Calculated properties

r2SCAN+rVV10 run on Au(111) deposited on Mo2C(010) finished: work of separation = 3.17 J/m^2, shortest film–substrate distance = 2.21 Å, contact potential = 0.770 eV
r2SCAN+rVV10 run on tetragonal HfO2(001) deposited on CaS(100) finished: work of separation = 0.58 J/m^2, shortest film–substrate distance = 2.52 Å, interface dipole barrier = 0.60 eV
r2SCAN+rVV10 run on Sc2O3(110) deposited on GaF3(10-14) finished: work of separation = 2.10 J/m^2, shortest film–substrate distance = 1.87 Å, interface dipole barrier = -4.27 eV
r2SCAN+rVV10 run on HoHg(110) deposited on Bi2Se3(0001) (remark: this method failed a lab check: work of separation) finished: work of separation = 1.59 J/m^2
r2SCAN+rVV10 run on LaYO3(100) deposited on CuAlTe2(110) finished: work of separation = 1.45 J/m^2, shortest film–substrate distance = 1.73 Å, interface dipole barrier = -1.46 eV
r2SCAN+rVV10 run on V(100) deposited on VB(010) finished: work of separation = 7.24 J/m^2, shortest film–substrate distance = 2.30 Å, contact potential = -0.133 eV
r2SCAN+rVV10 run on AgBr(100) deposited on CsHgF3(100) finished: work of separation = 0.59 J/m^2, shortest film–substrate distance = 2.53 Å, interface dipole barrier = 0.12 eV
r2SCAN+rVV10 run on hexagonal C(0001) deposited on CsGeI3(11-20) (remark: this method failed a lab check: work of separation) finished: work of separation = 0.136 J/m^2
r2SCAN+rVV10 run on ZrN(100) deposited on fcc Co(100), lattice match 2 finished: work of separation = 2.87 J/m^2, shortest film–substrate distance = 2.20 Å, contact potential = -2.34 eV
r2SCAN+rVV10 run on rhombohedral LaAlO3(10-14) deposited on CeO2(110) finished: work of separation = 1.42 J/m^2, shortest film–substrate distance = 2.28 Å, interface dipole barrier = 1.55 eV
r2SCAN+rVV10 run on SbI3(10-11) deposited on CaO2(001) finished: work of separation = 0.20 J/m^2, shortest film–substrate distance = 3.02 Å, interface dipole barrier = 0.08 eV
r2SCAN+rVV10 run on Pnma Ca2Si(011) on Cmcm Gd3NbO7(100) finished: work of separation = 2.29 J/m^2, shortest film–substrate distance = 2.10 Å, interface dipole barrier = 0.20 eV
r2SCAN+rVV10 run on Cu(001) bonded to fluorite-type CdF2(111) (remark: this method failed a lab check: a work of adhesion's change between two substrates) finished: work of separation = 0.84 J/m^2, interfacial work of adhesion (bounded above by 2γ of the metal) = 0.84 J/m^2, contact angle (CA) = 126 deg
r2SCAN+rVV10 run on LaSF(001) deposited on GaP(100), lattice match 2 finished: work of separation = 0.899 J/m^2, shortest film–substrate distance = 2.61 Å, interface dipole barrier = -0.245 eV
r2SCAN+rVV10 run on BaO(100) deposited on InGaP2(001) [zincblende (100)], lattice match 2 finished: work of separation = 1.24 J/m^2, shortest film–substrate distance = 1.89 Å, interface dipole barrier = -2.93 eV
r2SCAN+rVV10 run on TiGa3(001) deposited on cubic ZnS(100) (remark: this method failed a lab check: work of separation) finished: work of separation = 1.76 J/m^2
r2SCAN+rVV10 run on NbBO4(110) deposited on TlI(111), lattice match 3 finished: work of separation = 0.304 J/m^2, shortest film–substrate distance = 2.89 Å, interface dipole barrier = 0.168 eV
r2SCAN+rVV10 run on K2PtS2(001) deposited on Bi2In4S9(100) finished: work of separation = 0.36 J/m^2, shortest film–substrate distance = 3.11 Å, interface dipole barrier = -2.87 eV
r2SCAN+rVV10 run on P42/mnm CoF2(100) on P4/nmm LiOH(001) finished: work of separation = 0.170 J/m^2, shortest film–substrate distance = 1.90 Å, interface dipole barrier = 0.345 eV
r2SCAN+rVV10 run on Ta2C(0001) deposited on ScPt3(111) finished: work of separation = 5.12 J/m^2, shortest film–substrate distance = 2.52 Å, contact potential = 0.158 eV
r2SCAN+rVV10 run on Au(001) on Si-ended Ti3SiC2(0001) (312 MAX structure) finished: work of separation = 2.93 J/m^2, interfacial work of adhesion (bounded above by 2γ of the metal) = 2.79 J/m^2, contact angle (CA) = 0 deg, metal–substrate distance = 1.87 Å
r2SCAN+rVV10 run on NiSi(001) deposited on rhombohedral Ga2O3(01-12) (remark: this method failed a lab check: work of separation) finished: work of separation = 1.95 J/m^2
r2SCAN+rVV10 run on F-43m ZnTe(110) on I-42d AgGaS2(101) finished: work of separation = 0.59 J/m^2, shortest film–substrate distance = 2.32 Å, interface dipole barrier = -0.22 eV
r2SCAN+rVV10 run on I4/mcm V5Si3(110) on Pnma GeS(100) (remark: this method failed a lab check: work of separation) finished: work of separation = 2.35 J/m^2
r2SCAN+rVV10 run on ε-GaSe(0001) deposited on ZrMo2O8(20-1) finished: work of separation = 0.219 J/m^2, shortest film–substrate distance = 2.95 Å, interface dipole barrier = -0.244 eV
r2SCAN+rVV10 run on Fm-3m TiN(100) on F-43m TiNiSn(110), fit 2 (remark: this method failed a lab check: work of separation) finished: work of separation = 1.96 J/m^2
r2SCAN+rVV10 run on TiW(100) [bcc (100)] deposited on Cu3Sn(021) finished: work of separation = 3.26 J/m^2, shortest film–substrate distance = 2.51 Å, contact potential = -0.44 eV
r2SCAN+rVV10 run on I-4 Cu2ZnGeTe4(001) on Fm-3m MgSe(100) finished: work of separation = 0.439 J/m^2, shortest film–substrate distance = 2.66 Å, interface dipole barrier = 0.817 eV
r2SCAN+rVV10 run on AlInP2(112) [zincblende (110)] deposited on Ge(110), lattice match 2 finished: work of separation = 2.15 J/m^2, shortest film–substrate distance = 2.36 Å, interface dipole barrier = -0.215 eV
r2SCAN+rVV10 run on Sn(100) bonded to SiO2(100) (rutile type) (remark: this method failed a lab check: a work of adhesion's change between two substrates) finished: work of separation = 0.270 J/m^2, interfacial work of adhesion (bounded above by 2γ of the metal) = 0.265 J/m^2, contact angle (CA) = 124 deg [expt.: Sn on SiO2: work of adhesion = 0.198 J/m² (1423 K, liquid metal, in high vacuum, sessile drop)]
r2SCAN+rVV10 run on Pb(111) bonded to niobium monoxide-type NbO(110) finished: work of separation = 1.79 J/m^2, interfacial work of adhesion (bounded above by 2γ of the metal) = 0.93 J/m^2, contact angle (CA) = 0 deg, metal–substrate distance = 2.12 Å
r2SCAN+rVV10 run on Ti(0001) deposited on ScPd3(111) finished: work of separation = 4.73 J/m^2, shortest film–substrate distance = 2.69 Å, contact potential = 0.409 eV